r²SCAN+U shifted to the HSE06 gap predicts that MoGdO4 in I41/amd has a calculated onset above band gap of 1.41 eV, an onset of direct absorption at 10 per μm of 3.02 eV, a direct absorption at 589 nm of 0.061 per μm and an efficiency of an ideal solar cell 0.5 μm thick by direct absorption of 5.2 %.
r²SCAN+rVV10 shifted to the HSE06 gap gives PuTl4S4 in C2/m a calculated onset above band gap of 0.50 eV, an onset of direct absorption at 10 per μm of 2.80 eV, a direct absorption at 589 nm of 7.1 per μm and an efficiency of an ideal solar cell 0.5 μm thick by direct absorption of 19.1 %.
r²SCAN+rVV10 shifted to the HSE06 gap predicts that Tl5SbS4Cl2 in Amm2 has a calculated onset above band gap of 0.39 eV, an onset of direct absorption at 10 per μm of 2.33 eV, a direct absorption at 589 nm of 0.00 per μm and an efficiency of an ideal solar cell 0.5 μm thick by direct absorption of 14.0 %.
r²SCAN+rVV10 shifted to the HSE06 gap gives C24H18Cl2N2PdS2 in P-1 a calculated onset above band gap of 0.04 eV and an onset of direct absorption at 10 per μm of 2.02 eV.
r²SCAN+U+rVV10 shifted to the HSE06 gap gives K2WBr2Cl4 in I4/m a calculated onset above band gap of 1.07 eV, an onset of direct absorption at 10 per μm of 2.98 eV, a direct absorption at 589 nm of 0.00 per μm and an efficiency of an ideal solar cell 0.5 μm thick by direct absorption of 6.3 %.
r²SCAN shifted to the HSE06 gap predicts that RuK2RbO4 in I-4 has a calculated onset above band gap of 0.03 eV, a direct absorption at 589 nm of 0.00 per μm and an efficiency of an ideal solar cell 0.5 μm thick by direct absorption of 13.8 %.
r²SCAN shifted to the HSE06 gap + SOC predicts that ordered TlI0.5Br0.5 in P4/mmm has a calculated onset above band gap of 0.36 eV, an onset of direct absorption at 10 per μm of 3.06 eV, a direct absorption at 589 nm of 0.27 per μm and an efficiency of an ideal solar cell 0.5 μm thick by direct absorption of 15.1 %.
r²SCAN shifted to the HSE06 gap predicts that MgSr3SiN4 in Pnna has a calculated onset above band gap of 0.69 eV, an onset of direct absorption at 10 per μm of 3.69 eV, a direct absorption at 589 nm of 0.00 per μm and an efficiency of an ideal solar cell 0.5 μm thick by direct absorption of 3.1 %.
r²SCAN shifted to the HSE06 gap + SOC predicts that PbCsI2Br in I4/mcm has a calculated onset above band gap of 0.17 eV, an onset of direct absorption at 10 per μm of 2.19 eV, a direct absorption at 589 nm of 8.8 per μm and an efficiency of an ideal solar cell 0.5 μm thick by direct absorption of 25.2 %.
r²SCAN+rVV10 shifted to the HSE06 gap gives C8H6Cd2I4N4 in P21/c a calculated onset above band gap of 0.05 eV, an onset of direct absorption at 10 per μm of 3.83 eV, a direct absorption at 589 nm of 0.00 per μm and an efficiency of an ideal solar cell 0.5 μm thick by direct absorption of 13.2 %.
r²SCAN shifted to the HSE06 gap predicts that La2TiS5 in Pnma has a calculated onset above band gap of 0.14 eV, an onset of direct absorption at 10 per μm of 2.30 eV, a direct absorption at 589 nm of 5.6 per μm and an efficiency of an ideal solar cell 0.5 μm thick by direct absorption of 26.0 %.
r²SCAN+rVV10 shifted to the HSE06 gap predicts that Tl3LaTb2Te6 in C2/m (remark: 4f levels left out) has a calculated onset above band gap of 1.31 eV, an onset of direct absorption at 10 per μm of 2.93 eV, a direct absorption at 589 nm of 0.023 per μm and an efficiency of an ideal solar cell 0.5 μm thick by direct absorption of 5.5 %.
r²SCAN shifted to the HSE06 gap + SOC predicts that YbH2 in Pnma has a calculated onset above band gap of 0.09 eV, an onset of direct absorption at 10 per μm of 1.72 eV, a direct absorption at 589 nm of 36 per μm and an efficiency of an ideal solar cell 0.5 μm thick by direct absorption of 27.3 %.
r²SCAN shifted to the HSE06 gap gives OsY3O7 in C2221 a calculated onset above band gap of 0.27 eV, an onset of direct absorption at 10 per μm of 3.10 eV, a direct absorption at 589 nm of 0.00 per μm and an efficiency of an ideal solar cell 0.5 μm thick by direct absorption of 10.5 %.
r²SCAN+rVV10 shifted to the HSE06 gap gives PbNa4Ge2Se6 in C2 a calculated onset above band gap of 0.12 eV, an onset of direct absorption at 10 per μm of 2.94 eV, a direct absorption at 589 nm of 0.00 per μm and an efficiency of an ideal solar cell 0.5 μm thick by direct absorption of 15.3 %.
r²SCAN+rVV10 shifted to the HSE06 gap predicts that SnBa3P4 in Pnma has a calculated onset above band gap of 0.21 eV, an onset of direct absorption at 10 per μm of 1.36 eV, a direct absorption at 589 nm of 22 per μm and an efficiency of an ideal solar cell 0.5 μm thick by direct absorption of 26.3 %.
r²SCAN+U shifted to the HSE06 gap gives FeP4O12 in Pnma a calculated onset above band gap of 0.18 eV, an onset of direct absorption at 10 per μm of 3.37 eV, a direct absorption at 589 nm of 0.00 per μm and an efficiency of an ideal solar cell 0.5 μm thick by direct absorption of 6.5 %.
r²SCAN shifted to the HSE06 gap gives CuPbAg2F8 in P-1 a calculated onset above band gap of 0.05 eV, an onset of direct absorption at 10 per μm of 1.98 eV and an efficiency of an ideal solar cell 0.5 μm thick by direct absorption of 22.8 %.
r²SCAN+U shifted to the HSE06 gap predicts that Pa2Mn3O8 in C2/m has a calculated onset above band gap of 0.11 eV, an onset of direct absorption at 10 per μm of 3.31 eV, a direct absorption at 589 nm of 0.00 per μm and an efficiency of an ideal solar cell 0.5 μm thick by direct absorption of 8.0 %.
r²SCAN shifted to the HSE06 gap predicts that LiMnNpS4 in C2/c has a calculated onset above band gap of 0.09 eV, an onset of direct absorption at 10 per μm of 1.16 eV, a direct absorption at 589 nm of 19 per μm and an efficiency of an ideal solar cell 0.5 μm thick by direct absorption of 27.1 %.
r²SCAN+rVV10 shifted to the HSE06 gap gives BaZrTe3 in Pnma a calculated onset above band gap of 0.03 eV, an onset of direct absorption at 10 per μm of 1.55 eV, a direct absorption at 589 nm of 28 per μm and an efficiency of an ideal solar cell 0.5 μm thick by direct absorption of 5.6 %.
r²SCAN shifted to the HSE06 gap predicts that CrON in C2/m has a calculated onset above band gap of 0.01 eV and an efficiency of an ideal solar cell 0.5 μm thick by direct absorption of 33.0 %.
r²SCAN+rVV10 shifted to the HSE06 gap gives BiLi4Cs2As in Pmm2 a calculated onset above band gap of 0.83 eV, an onset of direct absorption at 10 per μm of 2.25 eV, a direct absorption at 589 nm of 5.9 per μm and an efficiency of an ideal solar cell 0.5 μm thick by direct absorption of 17.6 %.
r²SCAN+U shifted to the HSE06 gap gives In3CrF6 in P4/mnc a calculated onset above band gap of 0.91 eV, an onset of direct absorption at 10 per μm of 3.69 eV, a direct absorption at 589 nm of 0.00 per μm and an efficiency of an ideal solar cell 0.5 μm thick by direct absorption of 1.2 %.